Calculated properties

indium aluminum antimonide In$_2$AlSb$_3$ (space group P3m1, no. 156) by HSE12 → conventional cell volume (Z = 2) 394.2 Å³
Fr4BiAsP4 (space group Fmm2) by DFT-PBEsol → conventional cell volume (Z = 4) 1583 Å³, volume per atom 39.57 Å³
IrTe$_6$Br$_3$ (space group R$\bar{3}$c, no. 167) by rev-vdW-DF2 → conventional cell volume (hexagonal axes, Z = 6) 1864 Å³
MgZr2Si (space group P4/mmm) by DFT (LDA) → conventional cell volume 72.67 Å³, number of formula units Z 1
indium silicide In$_5$Si$_2$ (space group P4/mmm, no. 123) by DFT-r2SCAN → conventional cell volume (7 atoms) 197.0 Å³
Mn3CoP4 (space group Pm) by DFT-r2SCAN → conventional cell volume (8 atoms) 96.72 Å³
Bi$_6$GeTe$_9$I$_2$ (space group P$\bar{3}$m1, no. 164) by r2SCAN+rVV10 → conventional cell volume (18 atoms) 635.8 Å³, volume per atom 35.32 Å³
Ni2In3 (space group P-3m1) by MACE-MPA-0 (machine-learned potential) → conventional cell volume (5 atoms) 91.34 Å³
Ca$_2$PSb$_2$ (space group Immm, no. 71) by DFT-PBEsol → conventional cell volume (10 atoms) 252.1 Å³
cubic germanium(II) telluride by revPBE → conventional cell volume (Z = 4) 229.5 Å³
URhIn intermetallic (space group P$\bar{6}$2m, no. 189) by DFT-r2SCAN → conventional cell volume 192.0 Å³, number of formula units Z 3, volume per atom 21.33 Å³
K2HfCl6 (space group Fm-3m) by PET-OMat-S+D3(BJ) (machine-learned potential) → conventional cell volume (36 atoms) 988.1 Å³
barium lanthanum gold germanide BaLaAu$_2$Ge$_2$ (space group P$\bar{3}$m1, no. 164) by DFT-PBE → conventional cell volume 159.1 Å³, number of atoms in the cell 6, volume per atom 26.52 Å³
CsHgCoF6 (space group I-4m2) by r2SCAN+U → conventional cell volume 312.1 Å³, number of formula units Z 2
Ni3PtCu4 (space group P2/m) by MACE-MPA-0 (machine-learned potential) → conventional cell volume 96.89 Å³, number of atoms in the cell 8, volume per atom 12.11 Å³
aluminum gallium selenide AlGa$_2$Se$_3$ (space group P$\bar{1}$, no. 2) by r2SCAN+D3(BJ) → conventional cell volume 296.8 Å³, number of atoms in the cell 12